DFT results

DFT-r2SCAN predicts that Cd4BeS5 [No. 82] has a vibrational free energy (50 K) of 39 meV/atom, a vibrational free energy (100 K) of 34 meV/atom, a vibrational free energy (200 K) of 16 meV/atom, a vibrational free energy (298 K) of -13 meV/atom, a vibrational free energy (600 K) of -141 meV/atom and a vibrational free energy (1000 K) of -370 meV/atom.
DFT-r2SCAN gives Ca3Al2As4 [No. 15] a vibrational free energy (50 K) of 34 meV/atom, a vibrational free energy (100 K) of 30 meV/atom, a vibrational free energy (200 K) of 13 meV/atom, a vibrational free energy (298 K) of -16 meV/atom, a vibrational free energy (600 K) of -145 meV/atom and a vibrational free energy (1000 K) of -375 meV/atom.
DFT-r2SCAN predicts that BaZrSi2O7 [No. 14] has a vibrational free energy (50 K) of 82 meV/atom, a vibrational free energy (100 K) of 81 meV/atom, a vibrational free energy (200 K) of 72 meV/atom, a vibrational free energy (298 K) of 57 meV/atom, a vibrational free energy (600 K) of -23 meV/atom and a vibrational free energy (1000 K) of -181 meV/atom.
r2SCAN+rVV10 predicts that HfTeSe [No. 12] has a vibrational free energy (50 K) of 22 meV/atom, a vibrational free energy (100 K) of 16 meV/atom, a vibrational free energy (200 K) of -10 meV/atom, a vibrational free energy (298 K) of -47 meV/atom, a vibrational free energy (600 K) of -204 meV/atom and a vibrational free energy (1000 K) of -473 meV/atom.
r2SCAN+rVV10 predicts that Rb2Ba3Cu2Sb2S10 [C2/m] has a vibrational free energy (50 K) of 28 meV/atom, a vibrational free energy (100 K) of 22 meV/atom, a vibrational free energy (200 K) of -1 meV/atom, a vibrational free energy (298 K) of -36 meV/atom, a vibrational free energy (600 K) of -184 meV/atom and a vibrational free energy (1000 K) of -440 meV/atom.
DFT-r2SCAN predicts that Sr2ScAlS5 [No. 36] has a vibrational free energy (50 K) of 39 meV/atom, a vibrational free energy (100 K) of 36 meV/atom, a vibrational free energy (200 K) of 21 meV/atom, a vibrational free energy (298 K) of -5 meV/atom, a vibrational free energy (600 K) of -124 meV/atom and a vibrational free energy (1000 K) of -341 meV/atom.
r2SCAN+rVV10 predicts that GaAlSe3 [No. 9] has a vibrational free energy (50 K) of 34 meV/atom, a vibrational free energy (100 K) of 30 meV/atom, a vibrational free energy (200 K) of 10 meV/atom, a vibrational free energy (298 K) of -20 meV/atom, a vibrational free energy (600 K) of -153 meV/atom and a vibrational free energy (1000 K) of -389 meV/atom.
r2SCAN+U gives Sr2Mn(BO3)2 [No. 12] a vibrational free energy (50 K) of 84 meV/atom, a vibrational free energy (100 K) of 83 meV/atom, a vibrational free energy (200 K) of 73 meV/atom, a vibrational free energy (298 K) of 57 meV/atom, a vibrational free energy (600 K) of -27 meV/atom and a vibrational free energy (1000 K) of -190 meV/atom.
r2SCAN+rVV10 gives Ag3BiTe3 [No. 148] a vibrational free energy (50 K) of 12 meV/atom, a vibrational free energy (100 K) of 2 meV/atom, a vibrational free energy (200 K) of -35 meV/atom, a vibrational free energy (298 K) of -84 meV/atom, a vibrational free energy (600 K) of -278 meV/atom and a vibrational free energy (1000 K) of -595 meV/atom.
DFT-r2SCAN gives Sr3Ir4Sn4 [No. 217] a vibrational free energy (50 K) of 22 meV/atom, a vibrational free energy (100 K) of 16 meV/atom, a vibrational free energy (200 K) of -10 meV/atom, a vibrational free energy (298 K) of -47 meV/atom, a vibrational free energy (600 K) of -206 meV/atom and a vibrational free energy (1000 K) of -476 meV/atom.
r2SCAN+U predicts that Ca6Ni5O15 [No. 4] has a vibrational free energy (50 K) of 67 meV/atom, a vibrational free energy (100 K) of 66 meV/atom, a vibrational free energy (200 K) of 58 meV/atom, a vibrational free energy (298 K) of 43 meV/atom, a vibrational free energy (600 K) of -38 meV/atom and a vibrational free energy (1000 K) of -202 meV/atom.
r2SCAN+U gives InCr(BF4)F2 [No. 1] a vibrational free energy (50 K) of 62 meV/atom, a vibrational free energy (100 K) of 58 meV/atom, a vibrational free energy (200 K) of 40 meV/atom, a vibrational free energy (298 K) of 14 meV/atom, a vibrational free energy (600 K) of -101 meV/atom and a vibrational free energy (1000 K) of -308 meV/atom.
r2SCAN+rVV10 gives ordered In0.5Al0.5As [No. 160] a vibrational free energy (50 K) of 35 meV/atom, a vibrational free energy (100 K) of 31 meV/atom, a vibrational free energy (200 K) of 12 meV/atom, a vibrational free energy (298 K) of -17 meV/atom, a vibrational free energy (600 K) of -147 meV/atom and a vibrational free energy (1000 K) of -379 meV/atom.
DFT-r2SCAN gives TcBe22 [No. 227] a vibrational free energy (50 K) of 92 meV/atom, a vibrational free energy (100 K) of 92 meV/atom, a vibrational free energy (200 K) of 89 meV/atom, a vibrational free energy (298 K) of 81 meV/atom, a vibrational free energy (600 K) of 26 meV/atom and a vibrational free energy (1000 K) of -99 meV/atom.
r2SCAN+U gives nickel tungsten oxide (NiWO4) [No. 12] a vibrational free energy (50 K) of 73 meV/atom, a vibrational free energy (100 K) of 71 meV/atom, a vibrational free energy (200 K) of 62 meV/atom, a vibrational free energy (298 K) of 46 meV/atom, a vibrational free energy (600 K) of -38 meV/atom and a vibrational free energy (1000 K) of -204 meV/atom.
r2SCAN+U predicts that BaSr2CoO5 [No. 140] has a vibrational free energy (50 K) of 49 meV/atom, a vibrational free energy (100 K) of 46 meV/atom, a vibrational free energy (200 K) of 32 meV/atom, a vibrational free energy (298 K) of 9 meV/atom, a vibrational free energy (600 K) of -103 meV/atom and a vibrational free energy (1000 K) of -307 meV/atom.
DFT-r2SCAN gives chromic sulfide (Cr2S3) [No. 11] a vibrational free energy (50 K) of 47 meV/atom, a vibrational free energy (100 K) of 45 meV/atom, a vibrational free energy (200 K) of 35 meV/atom, a vibrational free energy (298 K) of 15 meV/atom, a vibrational free energy (600 K) of -86 meV/atom and a vibrational free energy (1000 K) of -279 meV/atom.